DFT results

crystal & space group & theory & result \\
\hline
Fe7Ni3 & C2/m & SevenNet-l3i5 (machine-learned potential) & unit cell volume (Z = 2) 233.7 Å³ \\
Mg2LaHgP3 & P63/mmc & optPBE-vdW & unit cell volume 343.8 Å³; number of formula units Z 2 \\
NiCa$_2$TeO$_6$ & No. 14 & r2SCAN+U+rVV10 & unit cell volume 230.2 Å³; number of formula units Z 2 \\
Y-Zr-Al compound YZr$_3$Al$_8$ & No. 156 & r²SCAN & unit cell volume (12 atoms) 218.4 Å³; volume per atom 18.20 Å³ \\
beryllium bromide & No. 72 & r2SCAN+rVV10 & unit cell volume (12 atoms) 314.2 Å³; volume per atom 26.18 Å³ \\
Ca-Pa-Ir compound Ca$_2$PaIr$_2$ & No. 15 & r²SCAN & unit cell volume (20 atoms) 501.0 Å³; volume per atom 25.05 Å³ \\
Pd-Cu-Sn compound Pd$_2$CuSn & No. 225 & MACE-MPA-0 (machine-learned potential) & unit cell volume (Z = 4) 252.9 Å³; volume per atom 15.81 Å³ \\
yttrium rhodium carbide YRh$_3$C & No. 221 & MS2 & unit cell volume (Z = 1) 71.15 Å³ \\